DFT results

Ca2Mg2Fe9O17 (P1) by r2SCAN meta-GGA (remark: another spin order may be lower) -> net magnetic moment 14.01 μB per formula unit
CaSc2Si2 (P4/mbm) by r2SCAN meta-GGA -> net moment 0.00 μB/formula unit
Mg4Mn4SnSi2Ge (I4mm) by r2SCAN meta-GGA (remark: another spin order may be lower) -> total magnetic moment 13.89 μB per formula unit
NiRhCo2 (P3m1) by GGA-PBE (remark: another spin order may be lower) -> net moment 4.55 μB/formula unit
FeNiSe4 (P2_1/c) by HSE06 hybrid DFT (remark: other calculations of this phase find no net moment) -> magnetic moment 2.00 μB/formula unit
CaPtBi (F-43m) by r2SCAN+rVV10 -> net magnetic moment 0.00 μB/formula unit
Ni2SnPbO6 (R3) by r2SCAN+rVV10 (remark: other calculations of this phase find no net moment) -> total spin moment per formula unit 4.0 μB
Fe9Zn2Cd (Cmmm) by TM (remark: doubtful; another spin order may be lower) -> net magnetic moment 10.24 μB per formula unit
Nb2Tc (I4/mmm) by r2SCAN meta-GGA -> magnetic moment 0.00 μB per formula unit
BiFeB2O6 (R-3) by PBEsol+U (remark: not the ground state) -> total spin moment 5.0 μB per formula unit
RbLi4Ag3Cl12 (Im-3) by r2SCAN meta-GGA -> magnetic moment 2.0 μB per formula unit
Ti3H4Se8 (P-1) by r2SCAN+D4 -> total magnetic moment 0.00 μB per formula unit
CrTi2TaN4 (P2/m) by GGA-PBEsol (remark: another spin order may be lower) -> M_tot 1.37 μB per formula unit
CoPtNi4 (P2/m) by HSE06 hybrid DFT (remark: doubtful: it relaxed to a cell whose proportions differ from the given one's by over 8%; another spin order may be lower) -> magnetic moment 5.85 μB/formula unit
YMo2SbO9 (C2/c) by r2SCAN meta-GGA -> total spin moment 0.00 μB per formula unit
MgV3O6 (P1) by r2SCAN+U -> net magnetic moment 5.0 μB per formula unit
ScCo2Sn (Pm-3m) by DFT-LDA (remark: another spin order may be lower) -> magnetic moment per formula unit 0.77 μB
molybdenum dibromide dioxide (Fmm2) by r2SCAN+rVV10 -> net moment per formula unit 0.00 μB
FeMoBr6 (Cc) by r2SCAN+rVV10 -> net magnetic moment 2.0 μB/formula unit
chromium vanadate (P2/c) by r2SCAN+U -> magnetic moment 0.00 μB per formula unit
Ag2Pd2Ni (P2/m) by GGA-PBEsol (remark: another spin order may be lower) -> total magnetic moment per formula unit 0.70 μB
KVMoO6 (Cm) by r2SCAN+rVV10 -> total spin moment per formula unit 0.00 μB
TaPd2 (Immm) by r2SCAN meta-GGA -> total spin moment 0.00 μB per formula unit
TiNiPt2 (I4/mmm) by r2SCAN meta-GGA -> total magnetic moment per formula unit 0.00 μ_B
Mo15S19 (P6_3/m) by r2SCAN meta-GGA -> total magnetic moment per formula unit 0.88 μB
MnSc2FeO6 (R-3) by r2SCAN meta-GGA (remark: not the ground state) -> net moment 7.00 μB/formula unit
RbNiGaF6 (Imma) by PBE+U -> M_tot 0.00 μB per formula unit
SrYb3O4 (Pm-3m) by r2SCAN meta-GGA -> net magnetic moment 0.00 μB per formula unit
RbMnTa2O7 (Pmc2_1) by PBE+U (remark: another spin order may be lower) -> net moment 4.00 μB/formula unit
Lu2ZnS4 (Pnma) by r2SCAN meta-GGA -> magnetic moment per formula unit 0.00 μB
TiH2Se4 (P21) by r2SCAN+D4 -> total magnetic moment 0.00 μB/formula unit
La3GaTe6 (Cmc2_1) by r2SCAN+rVV10 -> total magnetic moment 0.00 μB/formula unit